As4S5 (space group P21/m) / r2SCAN+D4 / cell volume V: 460.3 Å³ / number of atoms in the cell: 18
Zr$_{2}$Ag (space group I4/mmm, #139) / r²SCAN / conventional cell volume (6 atoms): 127.8 Å³
Zn$_{2}$InOF$_{5}$ (space group Cmmm, #65) / r2SCAN+rVV10 / unit cell volume: 435.6 Å³ / number of atoms in the cell: 36
CdMnTe$_{2}$ (space group P3m1, #156) / GGA-PBE (remark: not the ground state) / unit cell volume: 135.2 Å³ / number of atoms in the cell: 4 / volume per atom: 33.80 Å³
Ru (space group Fmm2, #42) / LAK / conventional cell volume: 170.8 Å³ / number of atoms in the cell: 12 / volume per atom: 14.23 Å³
Y$_{2}$Fe$_{2}$Co$_{15}$ (space group R$\bar{3}$m, #166) / r²SCAN / unit cell volume (hexagonal axes, 57 atoms): 723.9 Å³
Sr$_{4}$SnPbS$_{6}$ (space group C2, #5) / LDA / volume of the conventional unit cell (24 atoms): 608.0 Å³
L12 YAl3 (space group Pm-3m) / vdW-DF-cx / volume of the unit cell: 76.45 Å³ / number of formula units Z: 1
KIr$_{2}$O$_{4}$ (space group P2$_{1}$/m, #11) / r²SCAN / unit cell volume (Z = 2): 209.2 Å³
V$_{5}$Mo$_{4}$ (space group I4/mmm, #139) / r2SCAN+D3(BJ)-ATM / cell volume: 253.8 Å³ / number of formula units Z: 2
ScIr$_{3}$B$_{2}$ (space group P6/mmm, #191) / r²SCAN / unit cell volume (6 atoms): 77.09 Å³
TaFe$_{6}$Zn (space group P4/mmm, #123) / PET-OMat-S (machine-learned potential) / volume of the unit cell (8 atoms): 100.1 Å³ / volume per atom: 12.52 Å³